At the r2SCAN+rVV10 and r2SCAN level, monoclinic Zn3TeSe2 (space group Cc) (remark: signs depend on the cell's orientation) shows a piezoelectric coefficient d11 of 0.0 pC/N, a piezoelectric coefficient d12 of 0.0 pC/N, a piezoelectric coefficient d13 of 0.0 pC/N, a piezoelectric coefficient d15 of -0.1 pC/N, a piezoelectric coefficient d24 of 0.2 pC/N and a piezoelectric coefficient d26 of 0.0 pC/N.
According to r²SCAN, monoclinic KTbP4O12 (space group P2_1) (remark: signs depend on the cell's orientation) has a piezoelectric coefficient d14 of -3.5 pC/N, a piezoelectric coefficient d16 of 0.9 pC/N, a piezoelectric coefficient d21 of -1.6 pC/N, a piezoelectric coefficient d22 of -4.7 pC/N, a piezoelectric coefficient d23 of 2.9 pC/N and a piezoelectric coefficient d25 of -5.2 pC/N.
At the r²SCAN level, tetragonal BaNbO2N (space group P4mm) (remark: signs depend on the cell's orientation) shows a piezoelectric coefficient d15 of -26.9 pC/N, a piezoelectric coefficient d31 of 11.7 pC/N and a piezoelectric coefficient d33 of -62.2 pC/N.
According to r²SCAN, SrPtWO6 (space group P312) (remark: signs depend on the cell's orientation) has a piezoelectric coefficient d14 of 6.9 pC/N and a piezoelectric coefficient d22 of -2.8 pC/N.